crystal  space group  method  remark  result
CuSiSO$_{2}$  Pmc2$_{1}$  r2SCAN+D3(BJ)  doubtful: two programs disagree under rVV10  lattice parameter b 6.059 angstrom; length of lattice vector c 7.991 angstrom
IrAuCu$_{4}$  Pmmm  PBEsol  doubtful  lattice parameter b 3.596 angstrom